First-principles data

With r2SCAN+rVV10, we obtain for KPtAg in Imma a unit cell volume of 248.5 Å³ and a number of formula units Z of 4.

Calculations on Bi2IrO7 in P-1 with r2SCAN+rVV10 yield a unit cell volume (20 atoms) of 253.0 Å³.

With r2SCANh, we obtain for strontium tantalum oxynitride in Pmc2_1 a unit cell volume of 131.6 Å³ and a number of formula units Z of 2.

With Tersoff (force field), we obtain for GeSi7 in Pmm2 a unit cell volume (8 atoms) of 162.7 Å³.

Calculations on LiNi2Ga in I4/mmm with r2SCAN yield a unit cell volume of 89.12 Å³ and a number of formula units Z of 2.

With rVV10, we obtain for β-hafnium nitride bromide a unit cell volume (hexagonal axes) of 338.6 Å³, a number of formula units Z of 6 and a volume per atom of 18.81 Å³.

With PBEsol, we obtain for ZrZn in P4/mmm a unit cell volume (Z = 1) of 35.70 Å³.

Calculations on Zr4InC3 in P6_3/mmc with r2SCAN yield a unit cell volume (16 atoms) of 252.2 Å³ and a volume per atom of 15.76 Å³.

Calculations on La2Ir2Au in Immm with PBEsol yield a unit cell volume of 218.5 Å³, a number of formula units Z of 2 and a volume per atom of 21.85 Å³.

Calculations on Ti3Pd2PtIn3 in P-62m with PBEsol yield a unit cell volume of 154.6 Å³, a number of atoms in the cell of 9 and a volume per atom of 17.17 Å³.

With r2SCAN, we obtain for Ba2FePtO6 in Fm-3m a unit cell volume of 521.7 Å³, a number of atoms in the cell of 40 and a volume per atom of 13.04 Å³.

Calculations on CsNaPtH2 in R3m with PBEsol yield a unit cell volume (hexagonal axes) of 399.0 Å³ and a number of atoms in the cell of 15.

Calculations on BeZnSi2As4 in C2 with r2SCAN yield a unit cell volume of 970.5 Å³ and a number of atoms in the cell of 48.

With r2SCAN+rVV10, we obtain for LiNb2B6 in P6/mmm a unit cell volume of 80.10 Å³ and a number of formula units Z of 1.

Calculations on CsRbBr2 in R-3m with PBE+D3 yield a unit cell volume (hexagonal axes) of 577.3 Å³, a number of formula units Z of 3 and a volume per atom of 48.11 Å³.

Calculations on FeAg3C6N6 in P-31m with PBEsol yield a unit cell volume of 282.1 Å³ and a number of formula units Z of 1.

With PW91, we obtain for NbSiGeC in R3m a unit cell volume (hexagonal axes) of 205.1 Å³ and a number of formula units Z of 3.

Calculations on Ti2PtPdSi2 in Pmn2_1 with PBEsol yield a unit cell volume (12 atoms) of 173.9 Å³ and a volume per atom of 14.49 Å³.

With r2SCAN, we obtain for Be4MgTe5 in I-4m2 a unit cell volume of 493.7 Å³ and a number of atoms in the cell of 20.

Calculations on ZrTi2Nb6 in C2/m with PET-OMat-S (machine-learned potential) yield a unit cell volume (18 atoms) of 333.6 Å³.

With PBEsol, we obtain for Ba2BiNbO6 in C2/m a unit cell volume of 309.9 Å³ and a number of atoms in the cell of 20.

With r2SCAN, we obtain for NaAlSi2N4 in P21 a unit cell volume (Z = 2) of 169.3 Å³.

With r2SCAN, we obtain for Sc6TiS8 in Fm-3m a unit cell volume of 1108 Å³, a number of atoms in the cell of 60 and a volume per atom of 18.46 Å³.

Calculations on Be2PbSiP4 in I-4 with PBEsol yield a unit cell volume (16 atoms) of 293.8 Å³ and a volume per atom of 18.36 Å³.

With PET-OMAD-S (machine-learned potential), we obtain for TiZr3Pd2 in P4mm a unit cell volume of 110.8 Å³ and a number of atoms in the cell of 6.

Calculations on magnesium metagermanate in R-3c with MACE-MPA-0+D3(BJ) (machine-learned potential) yield a unit cell volume (hexagonal axes, Z = 6) of 330.6 Å³ and a volume per atom of 11.02 Å³.

With r2SCAN, we obtain for Ni3Zn2B in C2/m a unit cell volume of 249.4 Å³, a number of atoms in the cell of 24 and a volume per atom of 10.39 Å³.

With PET-MAD-S 1.6 (machine-learned potential), we obtain for Sc4Ru3Pd in Cmmm a unit cell volume of 266.1 Å³, a number of formula units Z of 2 and a volume per atom of 16.63 Å³.

Calculations on TiMoAl4 in Amm2 with HSE06 yield a unit cell volume (12 atoms) of 183.0 Å³.

With HSE06+D3, we obtain for Ge2P2Se6 in Pc a unit cell volume of 486.4 Å³ and a number of formula units Z of 2.

With PBE+D3, we obtain for red copper oxide in Pn-3m a unit cell volume of 77.24 Å³ and a number of atoms in the cell of 6.

With r2SCAN, we obtain for CdMg4Se4Te in Imm2 a unit cell volume of 561.3 Å³, a number of atoms in the cell of 20 and a volume per atom of 28.06 Å³.